DFT results

Crystal  Space group  Case  Functional  Result
spinel CdIn2S4  -  -  HSE06  magnetization M 0.0 μB per atom
tetragonal Nb2RuPtSn2  I-42d  temperature: 600 K  r2SCAN  50% quantile of the κL-weighted phonon frequency distribution 54 cm-1; 90% quantile of the κL-weighted phonon frequency distribution 139 cm-1
Mn24Al5  I-43m  -  r2SCAN  incompressibility 75 GPa
cubic GeTe  Fm-3m  (111) surface, ending in half a plane of Ge over Te  r2SCAN+rVV10  computed E_gap at the surface 0.12 eV